Simulation summary

With r2SCAN meta-GGA, we obtain for Al₄Co₅Si (#123) (remark: the magnetic order is undecided) a magnetic moment of 1.70 μB per formula unit. With r²SCAN+rVV10, we obtain for Ba3Ge5Si (P31m) a magnetic moment of 0.00 μB per formula unit. With DFT-LDA, we obtain for MgPt4Ni2Pd2 (Imm2) a magnetic moment of 0.15 μB per formula unit. With r2SCAN meta-GGA, we obtain for B₃Y₄ (#47) (remark: the magnetic order is undecided) a magnetic moment of 0.10 μB per formula unit. Calculations on MnRu3Si6 (P-4c2) with r2SCAN meta-GGA yield a magnetic moment of 0.00 μB per formula unit. With r²SCAN+rVV10, we obtain for Ce₂Na₃Se₆Y (#12) a magnetic moment of 0.00 μB per formula unit. Calculations on CoB₂O₄ (cobalt metaborate) (#82) with r²SCAN+U yield a magnetic moment of 0.00 μB per formula unit. With DFT (PBE), we obtain for Fe3CoNi3 (Cm) (remark: another spin order may be lower) a magnetic moment of 11.07 μB per formula unit. With r2SCAN meta-GGA, we obtain for AsGe₃₁MoSi₁₆Sn₁₅ (#1) (remark: the magnetic order is undecided) a magnetic moment of 1.00 μB per formula unit. With r2SCAN meta-GGA, we obtain for Co₂KO₈P₂ (#148) a magnetic moment of 0.00 μB per formula unit. With DFT (PBEsol), we obtain for TiVB2 (Pmma) a magnetic moment of 0.00 μB per formula unit. With DFT (PBE), we obtain for MnS₂ (manganese disulfide) (#11) a magnetic moment of 0.00 μB per formula unit.